DFT results

* Zn₁₅Hf₁₆RuO₄₈ [P1]: hybrid DFT (HSE06) net magnetic moment per formula unit 0.00 μB
* SrFeO2 [Cmcm]: AM05+U (remark: other calculations of this phase find no net moment) net magnetic moment per formula unit 4.0 μB
* RbSr3Cu11CoO16 [C2/m]: hybrid DFT (HSE06) net magnetic moment per formula unit 7.00 μB
* Cs7BiTe [Amm2]: r2SCAN+rVV10 net magnetic moment per formula unit 0.00 μB